tantalum oxide (Ta<sub>2</sub>O<sub>5</sub>) (space group I4/mmm) / PBE / unit-cell volume: 269.6 Å³ / number of atoms in the cell: 14 / volume per atom: 19.26 Å³
ZnSnSiO5 (space group P-1) / r²SCAN+rVV10 / cell volume V (Z = 10): 988.8 Å³
LiNbO3-type TiNiO<sub>3</sub> / MACE-MPA-0 (machine-learned potential) (remark: not the ground state) / conventional cell volume (hexagonal axes, Z = 6): 314.4 Å³
manganese iron germanide (Mn<sub>5</sub>FeGe<sub>2</sub>) (space group Amm2) / PET-OMat-S (machine-learned potential) / unit cell volume (16 atoms): 194.4 Å³